Simulation summary

Task: estimate the r2SCAN+D4 result for fcc Ag.
Answer: unit cell volume 68.31 Å³, number of atoms in the cell 4 and volume per atom 17.08 Å³

Q: What does PBEsol give for BaCaWO3F4 (space group Cc)?
A: The unit cell volume is 580.5 Å³ and the number of atoms in the cell is 40.